Calculations on MgZnS2 [I-42d] with r2SCAN yield a bulk over shear modulus of 2.56, a longitudinal sound speed of 5.86 km/s, a transverse sound speed of 2.97 km/s, a mean sound speed of 3.33 km/s, a Debye temperature of 358 K and a minimum lattice thermal conductivity of 0.86 W/(m K). With r2SCAN, we obtain for Ca2Pt7ScSi3 [I-4m2] (remark: metallic, and in good metals electrons carry most of the heat) a bulk over shear modulus of 2.68, a longitudinal sound speed of 4.46 km/s, a transverse sound speed of 2.23 km/s, a mean sound speed of 2.50 km/s, a Debye temperature of 287 K and a minimum lattice thermal conductivity of 0.74 W/(m K). Calculations on BaV3(BO3)4 [P1] with r2SCAN+U yield a bulk over shear modulus of 2.43, a longitudinal sound speed of 7.61 km/s, a transverse sound speed of 3.93 km/s, a mean sound speed of 4.40 km/s, a Debye temperature of 598 K and a minimum lattice thermal conductivity of 1.8 W/(m K). With r2SCAN, we obtain for BiRh3 [Pm-3m] (remark: metallic, and in good metals electrons carry most of the heat) a bulk over shear modulus of 2.13, a longitudinal sound speed of 4.93 km/s, a transverse sound speed of 2.65 km/s, a mean sound speed of 2.96 km/s, a Debye temperature of 349 K and a minimum lattice thermal conductivity of 0.90 W/(m K). Calculations on BaMg2Zn [Cmcm] with r2SCAN (remark: metallic, and in good metals electrons carry most of the heat) yield a bulk over shear modulus of 1.63, a longitudinal sound speed of 3.69 km/s, a transverse sound speed of 2.14 km/s, a mean sound speed of 2.38 km/s, a Debye temperature of 229 K and a minimum lattice thermal conductivity of 0.46 W/(m K). With r2SCAN, we obtain for ScPd2In7 [I4/mmm] (remark: metallic, and in good metals electrons carry most of the heat) a bulk over shear modulus of 2.36, a longitudinal sound speed of 3.92 km/s, a transverse sound speed of 2.04 km/s, a mean sound speed of 2.28 km/s, a Debye temperature of 242 K and a minimum lattice thermal conductivity of 0.56 W/(m K). Calculations on C7H7CuINO [P2_12_12_1] with r2SCAN+rVV10 yield a bulk over shear modulus of 2.15, a longitudinal sound speed of 2.86 km/s, a transverse sound speed of 1.53 km/s, a mean sound speed of 1.71 km/s, a Debye temperature of 225 K and a minimum lattice thermal conductivity of 0.64 W/(m K). With r2SCAN, we obtain for AlIrTi [P-62m] (remark: metallic, and in good metals electrons carry most of the heat) a bulk over shear modulus of 2.15, a longitudinal sound speed of 5.68 km/s, a transverse sound speed of 3.05 km/s, a mean sound speed of 3.40 km/s, a Debye temperature of 410 K and a minimum lattice thermal conductivity of 1.1 W/(m K). With r2SCAN, we obtain for V7Fe [I4/mmm] (remark: metallic, and in good metals electrons carry most of the heat) a bulk over shear modulus of 3.57, a longitudinal sound speed of 5.68 km/s, a transverse sound speed of 2.57 km/s, a mean sound speed of 2.89 km/s, a Debye temperature of 368 K and a minimum lattice thermal conductivity of 1.1 W/(m K). Calculations on CaFeIrP2 [I-4m2] with r2SCAN (remark: metallic, and in good metals electrons carry most of the heat) yield a bulk over shear modulus of 1.53, a longitudinal sound speed of 4.60 km/s, a transverse sound speed of 2.71 km/s, a mean sound speed of 3.01 km/s, a Debye temperature of 358 K and a minimum lattice thermal conductivity of 0.89 W/(m K). With r2SCAN, we obtain for Sc6ZnTe2 [P-62m] (remark: metallic, and in good metals electrons carry most of the heat) a bulk over shear modulus of 1.53, a longitudinal sound speed of 5.31 km/s, a transverse sound speed of 3.14 km/s, a mean sound speed of 3.48 km/s, a Debye temperature of 368 K and a minimum lattice thermal conductivity of 0.81 W/(m K). With r2SCAN, we obtain for LaSr2Y [P4mm] (remark: metallic, and in good metals electrons carry most of the heat) a bulk over shear modulus of 1.79, a longitudinal sound speed of 2.99 km/s, a transverse sound speed of 1.69 km/s, a mean sound speed of 1.88 km/s, a Debye temperature of 157 K and a minimum lattice thermal conductivity of 0.28 W/(m K).